orthorhombic CrCu$_5$ in Cmmm; GGA-PBEsol (remark: another spin order may be lower); net moment: 3.68 μB/formula unit
NaAgCo2O3 in C2/c; r²SCAN; net moment: 0.00 μB/formula unit